As measured, KNiF3 (Pm-3m) has a heat capacity of 114.2 J/(mol K) (cubic perovskite, 298 K). According to r²SCAN+U, quasi-harmonic to first order, at constant pressure, with the electrons' part, if any, perovskite KNiF3 (Pm-3m, No. 221) has a heat capacity at constant pressure at 300 K by r2SCAN+U of 112.0 J/(mol K). Experimentally, NiF2 (P42/mnm) has a heat capacity of 15.31 cal/(mol K) (298 K). At the r²SCAN+U, quasi-harmonic to first order, at constant pressure, with the electrons' part, if any level, rutile NiF2 (P42/mnm) shows a heat capacity at constant pressure at 300 K by r2SCAN+U of 63.0 J/(mol K). According to r²SCAN+U, quasi-harmonic to first order, at constant pressure, MgNiO2 (R-3m, No. 166) has a heat capacity at constant pressure at 300 K by r2SCAN+U of 78.4 J/(mol K). According to r²SCAN+U, quasi-harmonic to first order, at constant pressure, with the electrons' part, if any, CsCr(CO3)2 (R-3, No. 148) has a heat capacity at constant pressure at 300 K by r2SCAN+U of 157 J/(mol K).